Crystal  Symmetry  Case  Theory  Remark  Result
Fe₇Sb₁₀O₁₈Br₈  P1̄  -  r2SCAN+U+rVV10  -  K_0 32 GPa
V₆FeSi  Pm3̄  -  DFT-r2SCAN  -  number of electrons in occupied 3d states per V atom 4.0; vanadium 3d band centre (filled states only, Fermi level at zero) -1.80 eV; number of electrons in occupied 3d states per Fe atom 6.8; iron 3d band centre (filled states only, Fermi level at zero) -2.29 eV; number of electrons in occupied 3p states per Si atom 3.2; silicon 3p band centre (filled states only, Fermi level at zero) -3.90 eV
BaCdS₂  Pnma  -  r2SCAN+rVV10 shifted to the HSE06 gap  -  n(0) 2.34; electronic part of the relative permittivity (ε_el) 5.46; index of refraction n for 589 nm light 2.48; long-wavelength refractive-index anisotropy 0.012; optical birefringence at 589 nm 0.027; energy at which direct absorption first reaches 1 per micrometre 2.89 eV
Mg₃IrZn₂  P2/m  -  DFT-r2SCAN  -  theoretical E_gap with SO coupling 0.00 eV
Y₄GeTe₄  C2/m  -  r2SCAN+rVV10  without LO-TO splitting  top zone-centre optical mode 195 cm^-1
CuNbO3  Pnma  -  DFT-r2SCAN  has imaginary modes; without LO-TO splitting  top zone-centre optical mode 800 cm^-1
Rb₂CuAuCl₆(100) slab  I4/mmm  d_slab = 14.0 Å  DFT (LDA)  -  surface ionization potential (IP) 6.21 eV
β-C₂H₂CaO₄  -  -  r2SCAN+rVV10 and r2SCAN  -  Frohlich constant for electrons 12.4; dimensionless Fröhlich hole–phonon coupling constant 21.3; average ħω_LO 34 meV
Cd₄SeS₃  Pmn2₁  -  r2SCAN+SOC  -  intrinsic carrier concentration at 900 K 3.4e+15 cm^-3
Cd2Hg2Te3S  P1  -  DFT-HSE06  -  theoretical energy band gap 0.71 eV
VPt₂Ag  P4/mmm  -  DFT-r2SCAN  -  theoretical energy band gap 0.00 eV
Fm-3m YB12(110) on F-43m GaP(110)  -  -  r2SCAN+rVV10  -  d_min (film–substrate) 1.91 Å; dipole potential step across the interface -0.634 eV
Ag₂In₂Se₃S  C2  -  r2SCAN+rVV10 and r2SCAN  -  average electronic permittivity ε_el 7.71
C2H9N4O4PS  P-1  -  r2SCAN+rVV10  -  number of electrons in occupied 2p states per O atom 5.0; band center ε_2p − E_VBM of occupied O states -3.93 eV; number of electrons in occupied 2p states per N atom 3.8; band center ε_2p − E_VBM of occupied N states -5.65 eV; number of electrons in occupied 3p states per S atom 4.4; band center ε_3p − E_VBM of occupied S states -1.13 eV
half-Heusler ZrIrAs  F4̄3m  absolute temperature 600 K  DFT-r2SCAN  -  wavenumber below which vibrational modes carry 50% of the heat current 66 cm^-1; wavenumber below which vibrational modes carry 90% of the heat current 150 cm^-1
InGaZnO4  P2/m  N on O's site next to a vacancy of In, an ordered alloy  DFT-HSE06  N_O–v_In(+2) may not be converged  E_b (positive = bound) for Fermi level in the middle of the gap 4.44 eV
R3̄c Al₂O₃(0001) covered by Fm3̄m Co₂MnSi(111)  -  -  r2SCAN+rVV10  -  d_min (film–substrate) 2.17 Å; dipole potential step across the interface 1.52 eV
Ba6ThO8  Fm-3m  temperature: 300  DFT-r2SCAN  -  highest principal lattice thermal conductivity (LTC) at 300 K from an r2SCAN phonon BTE calculation 1.61 W/m·K; lattice contribution to the thermal conductivity at 300 K (directional average, single isotope per element, r2SCAN + BTE) 1.61 W/m·K; four-phonon contribution to the total scattering rate of heat-carrying phonons at 300 K (BTE, r2SCAN) 15.5 %; phonon mean free path at which the normalized cumulative κ_L reaches 0.5 (BTE with r2SCAN, T = 300 K) 5.7 nm; phononic thermal conductivity κ_ph parallel to the crystallographic a axis at 300 K from the BTE at the r2SCAN level 1.61 W/m·K; lattice thermal conductivity along the b axis at 300 K (BTE, r2SCAN) 1.61 W/m·K
SnTe₃O₈  Ia3̄  Hᵢ  DD-RSH-CAM  -  (1+/1−) defect level above the top of the valence band 4.66 eV; (1+/1−) defect level below the bottom of the conduction band 1.15 eV
La₂NiSb  Amm2  -  DFT-r2SCAN  -  theoretical energy band gap 0.00 eV
Zr9Mo4Ni  P63/mmc  -  DFT-r2SCAN  -  E_form -0.13 eV per atom
Y₃FeAg  P2₁/m  -  DFT-r2SCAN  -  Y 4d partial density of states at the Fermi level per eV per Y atom 0.71; Fe 3d partial density of states at the Fermi level per eV per Fe atom 0.46; Ag 4d partial density of states at the Fermi level per eV per Ag atom 0.033
Ba2RuPdZn  Imm2  -  MACE-MPA-0 (machine-learned potential)  -  atomic volume 26.1 Å^3/atom
Ba2SnTe5  Pnma  -  r2SCAN+rVV10  -  number of electrons in occupied 5p states per Ba atom 6.0; barium 5p band centre (filled states only, Fermi level at zero) -14.03 eV; number of electrons in occupied 5s states per Sn atom 1.4; tin 5s band centre (filled states only, Fermi level at zero) -8.85 eV; number of electrons in occupied 5p states per Sn atom 2.3; number of electrons in occupied 5s states per Te atom 1.9